compound; symmetry; functional; remark; magnetic moment per formula unit [μB]
tetragonal N₅Sc₄Zr; No. 87; r²SCAN; -; 0.00
CaCO3; P-1; r²SCAN; -; 0.00
monoclinic BiCdISe₂; No. 12; vdW-DF3-opt2; -; 0.00
triclinic O₃SnW; No. 1; r2SCAN+rVV10; -; 0.00
rhombohedral CoFeLa₂O₆; No. 148; GGA-PBEsol; -; 4.99
orthorhombic Gd₇Pt₂Te₂; No. 44; r2SCAN+rVV10; the magnetic order is undecided; 0.00
cubic Br₆Cs₂NaTl; No. 225; r2SCAN+rVV10; -; 0.00
cubic As₆H₂Si₅; No. 217; r²SCAN; -; 0.00
cubic MoRe₂W; No. 225; DFT-LDA; -; 0.00
cubic cesium silver bismuth chloride; -; r2SCAN+rVV10; -; 0.00
tetragonal FeLiMn₂O₄; No. 121; r2SCAN+U; -; 5.00
orthorhombic MgP₂; No. 33; r²SCAN; -; 0.00
trigonal manganese antimonate; No. 162; GGA-PBEsol; other calculations of this phase find no net moment; 5.00
rhombohedral Cs₂Ni₃S₂; No. 166; r²SCAN; -; 2.00
monoclinic AlAsIn₂P₂; No. 9; r2SCAN+rVV10; -; 0.00
NiPtSn4; P4/mmm; r²SCAN; -; 0.00